First-principles data

BeZnGe2As4 [I-4], neutral As vacancy, As-rich by r2SCAN → unrelaxed formation energy E_f 3.07 eV
Tl6SeI4 [P4/mnc], on the r2SCAN+rVV10 structure by G₀W₀@PBE → theoretical band gap 2.29 eV [experiment: band gap 1.86 eV]
Cs2TlTiCl6 [#2] by r2SCAN+U+rVV10 → E above hull 13 meV/atom, mass density 3.83 g/cm³, ΔE_f with SOC -1.946 eV/atom
Ba4PBiSe [I4mm] by ωB97X → theoretical lowest direct band-gap energy E_dir 4.435 eV
Mg2ZnN2 [I4/mmm], at 600 K by r2SCAN → lattice component of thermal conductivity (κ_l) 8.3 W/(m·K), monoisotopic lattice thermal conductivity 8.6 W/(m·K), lattice thermal conductivity at a grain size of 100 nm 6.1 W/(m·K), thermal diffusivity of the lattice 2.6 mm²/s, ρc_v 3.25 MJ/(m³ K), heat-capacity-weighted phonon–phonon linewidth in per cent of frequency 3.5
melt-quenched amorphous Hf0.65Ta0.35O2.17 by r2SCAN+rVV10 (remark: a learned potential made the glass) → electronic dielectric constant 4.48, static dielectric constant ε_0 20.0
Mn7Al2Bi6 [#12] by r2SCAN → net magnetization 1.72 Bohr magnetons per atom
Hg3As2Cl2 [P-1] by rev-vdW-DF2 → mean atomic volume 29.1 Å3/atom